DFT results

BeAl2Ta2O9 (R-3c); r²SCAN; volume of the unit cell (hexagonal axes, Z = 6): 808.1 Å³
boron monosulfide (Fm-3m); LDA; volume of the unit cell (8 atoms): 81.00 Å³; volume per atom: 10.13 Å³
rubidium hexafluorotantalate (R-3m); r²SCAN; volume of the unit cell (hexagonal axes, 24 atoms): 416.5 Å³
TlHfO(AsO4) (P21/c); r²SCAN; volume of the unit cell: 1052 Å³; number of formula units Z: 8; volume per atom: 16.43 Å³
thallium metavanadate (R-3); r2SCAN+rVV10; volume of the unit cell (hexagonal axes): 468.3 Å³; number of atoms in the cell: 30
Y<sub>4</sub>Os<sub>2</sub>Ni<sub>2</sub>SiGe<sub>7</sub> (Cm); HSE06 (remark: doubtful: this method may have relaxed the cell to another structure than the given one); volume of the unit cell (32 atoms): 586.5 Å³
CoPt<sub>4</sub> (I4/mmm); PBEsol; volume of the unit cell: 142.1 Å³; number of formula units Z: 2; volume per atom: 14.21 Å³
Y<sub>2</sub>HfO<sub>5</sub> (Cmcm); HSE06; volume of the unit cell: 494.1 Å³; number of formula units Z: 4
In<sub>3</sub>AlNSb<sub>3</sub> (Amm2); HSE06; volume of the unit cell (Z = 2): 446.5 Å³
Ga<sub>2</sub>AlN<sub>2</sub>Sb (Imm2); PBEsol; volume of the unit cell: 204.7 Å³; number of formula units Z: 2
defect chalcopyrite cadmium aluminum selenide (I-4); r²SCAN; volume of the unit cell: 364.1 Å³; number of atoms in the cell: 14
WMoSi<sub>4</sub> (Cccm); r²SCAN; volume of the unit cell (24 atoms): 320.4 Å³
K3B6O10Cl (R3m); r²SCAN; volume of the unit cell (hexagonal axes): 778.8 Å³; number of atoms in the cell: 60
CsTcBr<sub>3</sub> (Pm-3m); HSE06; volume of the unit cell: 171.6 Å³; number of atoms in the cell: 5
Ba<sub>4</sub>In<sub>6</sub>O<sub>13</sub> (Iba2); HSE06; volume of the unit cell (Z = 4): 1447 Å³
TlGd2SrN (No. 123); r²SCAN; volume of the unit cell: 123.8 Å³; number of formula units Z: 1